Simulation summary

Compound	Symmetry	Functional	Result	observed
KGd(CO3)F2	Fddd	r2SCAN meta-GGA	energy above hull 0.0 meV/atom; cohesive energy 5.78 eV/atom; density 4.59 g/cm³	-
NiFe2O4 (nickel iron oxide)	Pma2, orthorhombic	r²SCAN+U	density 5.30 g/cm³; energy above competing phases 20 meV/atom	NiFe2O4 (spinel, Fd-3m): density 5.313 g/cm³